r2SCAN gives the (110) surface plane of melilite-type Na2LiBe2F7 (outermost layer half a plane of Li, subsurface 2 F) a filled surface states above valence top of 0.49 eV, an empty surface states below conduction bottom of 0.12 eV and a tensile surface stress averaged over directions of 0.3 N/m.
r2SCAN+rVV10 predicts that the (110) surface plane of Ba7B4S13 (C2/c) (outermost layer half a plane of Ba2S2, subsurface S) has a filled surface states above valence top of 0.84 eV and a tensile surface stress averaged over directions of -0.1 N/m.
r2SCAN+rVV10 predicts that the (101) surface of C12H12Dy2N2O16 (P-1) (ending in half a plane of H over O) (remark: 4f levels left out) has a filled surface states above valence top of 0.50 eV and a tensile surface stress averaged over directions of 0.5 N/m.
r2SCAN gives the (001) surface plane of AlTaO4 (C2/m) (outermost layer 2 O, subsurface Al) a filled surface states above valence top of 0.39 eV and a tensile surface stress averaged over directions of 4.8 N/m.
r2SCAN gives the (02-27) surface plane of Ba3Sc4O9 (R-3m) (outermost layer Ba3Sc4O9, subsurface Ba3Sc4O9) a filled surface states above valence top of 0.57 eV, an empty surface states below conduction bottom of 0.62 eV and a tensile surface stress averaged over directions of 1.2 N/m.
r2SCAN predicts that the (130) surface plane of BaAl2Si3O4N4 (Cmc21) (outermost layer AlON2, subsurface Si) has a filled surface states above valence top of 0.14 eV, an empty surface states below conduction bottom of 0.74 eV and a tensile surface stress averaged over directions of 0.1 N/m.
r2SCAN predicts that the (11-2) surface of Ba2Ca(BO3)2 (C2/m) (ending in O over O and Ba) has a filled surface states above valence top of 0.21 eV and a tensile surface stress averaged over directions of -0.1 N/m.
r2SCAN predicts that the (116) surface plane of Sr2NdCu2NbO8 (I4/mcm) (outermost layer half a plane of O, subsurface 2 O) (remark: 4f levels left out) has a filled surface states above valence top of 0.23 eV, an empty surface states below conduction bottom of 0.10 eV and a tensile surface stress averaged over directions of 0.9 N/m.